Simulation summary

At the BEEF-vdW level, cubic Cd1 Co3 O12 V4 [Im-3, cubic] shows a largest spin moment on one atom of 1.448 μB.

At the DFT-r2SCAN level, rhombohedral Co1 Ga1 Mo4 S1 Se7 [R3m, rhombohedral] shows a largest spin moment on one atom of 1.460 μB.

According to DFT-HSE06, cubic In3 Mn1 Sr1 [Pm-3m, cubic] (+1% [001] uniaxial strain) has a largest spin moment on one atom of 3.720 μB.

At the HSEsol level, Mn substituting for W in TaWMo3N5 [P3m1] (1 in 4) shows a largest spin moment on one atom of 3.930 μB.

According to M08-SO, monoclinic Br2 H4 Ni1 O2 [C2/m, monoclinic] has a largest spin moment on one atom of 1.695 μB.

According to DFT-HSE06, triclinic Cu1 Nb2 O6 (100) [P-1, triclinic] (10.9 Å thick film) (remark: not the ground state) has a largest spin moment on one atom of 0.769 μB.

At the DFT-r2SCAN level, Cs2KCuF6 double perovskite ((111)-plane biaxial strain: -2.4%) shows a largest spin moment on one atom of 1.229 μB, an energy relative to the unstrained cell of 4.315 meV/atom and a mean in-plane stress, positive in tension of -1.642 GPa.

At the HISS level, CdVO3 [Cmcm] shows a largest spin moment on one atom of 0.786 μB.

At the DFT-r2SCAN level, monoclinic Cl4 F2 Rb2 V1 (110) [C2/m, monoclinic] (22.4 Å thick film) shows a largest spin moment on one atom of 0.800 μB.

At the DFT-HSE06 level, MnBiO4 [I41/amd] (spins parallel) shows a largest spin moment on one atom of 1.857 μB.

According to LDA (VWN), rhombohedral Ag2 Br6 Ru1 [R-3, rhombohedral] has a largest spin moment on one atom of 0.949 μB.

At the BEEF-vdW level, rhombohedral Nd1 O1 P1 Zn1 [R-3m, rhombohedral] shows a largest spin moment on one atom of 2.878 μB.

At the DFT-r2SCAN level, CdCr2VO6 [R3] (R3 order with 38% unlike pairs) shows a largest spin moment on one atom of 2.600 μB.

According to HISS, RuNi2Ga [P4/mmm] (on the lattice of FeNi2Ga) (remark: doubtful) has a largest spin moment on one atom of 1.611 μB.

At the HISS level, ZrVBr6 [P-31m] (at 4.5 GPa) shows a largest spin moment on one atom of 2.564 μB.

At the vdW-DF-C09 level, monoclinic I12 Os1 S2 [C2/m, monoclinic] shows a largest spin moment on one atom of 1.035 μB.